crystal; symmetry; case; functional; remark; result
ZrVO₄; P2/c; -; HSE06; -; "largest atom-resolved magnetic moment 0.76 μ_B; μ0M 0.00 T; energy of the lowest non-ferromagnetic order relative to the ferromagnetic state -2 meV per magnetic atom"
Ti₄TaMo; C2/m; -; r2SCAN; -; "rigidity modulus 53.5 GPa; E 142 GPa; Poisson ratio (ν) 0.33; ρ 7.69 g/cm^3; modulus of hydrostatic compression 140 GPa"
Mg3MoO6; R-3; -; r2SCAN; -; "slope of ω(P) for the highest-energy phonon 5.2 cm-1/GPa; Grueneisen coefficient of the highest-lying vibrational mode 0.92; minimum mode Grüneisen parameter for frequencies at or above 50 cm-1 0.73; B0 145 GPa"
V3WO4(PO4)4; P2; -; r2SCAN+U+rVV10; -; net spin moment with SOC 1.00 μB per formula unit
YPt₂Sn; P6₃/mmc; -; r2SCAN; -; "vibrational free energy F_vib at T = 50 K 21 meV atom⁻¹; vibrational free energy F_vib at T = 100 K 15 meV atom⁻¹; vibrational free energy F_vib at T = 200 K -11 meV atom⁻¹; vibrational free energy F_vib at T = 298 K -49 meV atom⁻¹; vibrational free energy F_vib at T = 600 K -209 meV atom⁻¹; vibrational free energy F_vib at T = 1000 K -482 meV atom⁻¹"
ordered Ta₀.₅Nb₀.₅As₂; P2/c; m/n superlattice, m = 2, n = 2; MACE-MPA-0 (machine-learned potential); -; B0 146 GPa
CsLiSnCl6; P312; (11-20) surface, 9.8 Å film; HSE06; -; E_vac − E_VBM 7.39 eV
Ba₄CdO₅; I4/m; -; rSCAN; -; average volume per atom 19.4 Å³/atom
BaAg₂GeSe₂S₂; C2; -; r2SCAN+rVV10 and r2SCAN; -; "longitudinal e_max 0.12 C/m2; maximum longitudinal piezoelectric strain constant 3.3 pC/N; highest piezoelectric d constant for shear deformation 9.8 pC/N; magnitude of the hydrostatic piezoelectric coefficient dh 1.5 pC/N; maximum longitudinal piezoelectric voltage coefficient 32.8 mV m/N; largest electromechanical coupling k_t² 0.2 %"
Ti2MoCu; P4/mmm; on the lattice of Ti2MoAl; HSE06; -; calculated Eg 0.00 eV
Ru₂TiSi; P4/mmm; -; r2SCAN; -; "real part ε1 of the complex permittivity for 633 nm light 22; imaginary permittivity ε″ at 633 nm 22"
La₂Pd₄Al₃Ge; P4̄m2; -; r2SCAN; -; "La 5d partial density of states at the Fermi level per eV per La atom 0.91; La 4f partial density of states at the Fermi level per eV per La atom 0.087; Pd 4d partial density of states at the Fermi level per eV per Pd atom 0.22; Al 3p partial density of states at the Fermi level per eV per Al atom 0.72; Ge 4s partial density of states at the Fermi level per eV per Ge atom 0.022; Ge 4p partial density of states at the Fermi level per eV per Ge atom 0.35"
CrPd₂Au; P4/mmm; -; PBEsol+DMFT; -; "largest long-lived d-shell local moment in the paramagnetic state 4.304 μ_B; max. d-shell μ_inst 4.396 μ_B"
ordered Mg₀.₂₅Hg₀.₇₅Te; P4̄3m; point defect Ni_Mg, defect formation energy minimized over growth conditions; r2SCAN+rVV10 with HSE06 band edges; -; formation energy with the Fermi level at midgap 0.64 eV
ordered Hf₀.₅Zr₀.₅O₂; Pc; La_Hf-La_Hf, ordered alloy; HSE06; "the host may rearrange around La_Hf–La_Hf(+2); La_Hf–La_Hf can rearrange into a lower defect; shallow levels aren't counted"; most positive stable charge state 2 e
MgAl₂Te₃Se; P1; -; r2SCAN+rVV10; -; "single-crystal elastic constant C45 -0.4 GPa; single-crystal elastic constant C46 -0.1 GPa; single-crystal elastic constant C56 0.8 GPa"
Cs3RbTe2; P-4m2; -; PET-OMat-S (machine-learned potential); -; min. optical phonon freq. at Γ (imag. as negative) 33.79 1/cm
SrLaC₄; I4₁/amd; -; revTPSS; -; ΔHf -0.17 eV per atom
Sr₂LaMn₂O₇; I4/mmm; -; r2SCAN+U; -; "volume scaling exponent of the magnetic moment 0.34; modulus of hydrostatic compression 153 GPa"
WInO4; Cmmm; (010) surface, 10.5 Å film; r2SCAN; -; work function 4.30 eV
HoPd2Sn; Fm-3m; -; r2SCAN; -; "minimum Ho–Pd interatomic distance 2.91 Å; minimum Pd–Sn interatomic distance 2.91 Å"
BiIn₂Te₄; P4/nnc; -; r2SCAN+rVV10; without LO-TO splitting; ω_max(Γ) 197 1/cm
ScPt₃ (100) (Pm3̄m)/lead titanate (100) (Pm3̄m); -; -; r2SCAN+rVV10; this method failed a lab check: work of separation; separation work 2.36 J m⁻²
K₂SeCl₄; I4/mmm; -; r2SCAN+rVV10; -; "ΔE_hull 35 meV atom⁻¹; crystal binding energy relative to isolated atoms 2.90 eV per atom; ρ 2.47 g/cm^3"
Zr6Bi2P; P-62m; -; PBEsol+SOC; -; electron-phonon resistivity at 300 K 150.0 μΩ cm
Ba2ZnN2; I4/mmm; Li on Zn's site; HSE06; -; "(0/−1) charge transition level above the VBM 0.37 eV; (0/−1) charge transition level below the CBM 0.91 eV"
indium monoxide (InO); P4₁2₁2; -; PBEsol; -; "elastic tensor component C13 54.59 GPa; elastic tensor component C33 128.6 GPa; elastic tensor component C44 21.04 GPa; Hill-averaged Poisson ratio 0.367"
TiF; R-3m; sheet, 4 layers; rVV10; -; calculated Eg 0.00 eV
Fe₂Ni₅Pd₂; C2/m; -; r2SCAN; -; magnetization M 1.16 μB/atom
Na(NO₃)₂(O₂); P1̄; -; r2SCAN+rVV10 shifted to the HSE06 gap; -; "absorption threshold for vertical transitions at α = 10 μm⁻¹ 0.78 eV; direct absorption coefficient at 589 nm 0.067 per μm"
YAgSeS; P2₁; -; r2SCAN; -; "rigidity modulus 30.2 GPa; E 78.5 GPa; Poisson ratio (ν) 0.30; ρ 5.50 g/cm^3; modulus of hydrostatic compression 64.5 GPa; universal anisotropy factor AU 0.25"
Cu₂HgSiTe₃S(111̄) slab; Cm; half a layer of Hg termination above Te, from the bulk band edges; r2SCAN+rVV10; -; E_vac − E_VBM 4.48 eV